formula; symmetry; method; F_vib including zero-point energy at 50 K [meV/atom]; F_vib including zero-point energy at 100 K [meV/atom]; F_vib including zero-point energy at 200 K [meV/atom]; F_vib including zero-point energy at 298 K [meV/atom]; F_vib including zero-point energy at 600 K [meV/atom]; F_vib including zero-point energy at 1000 K [meV/atom]
hexagonal Ba3Co(CN)3; P6_3/m, #176; DFT-r2SCAN; 77; 73; 58; 35; -71; -265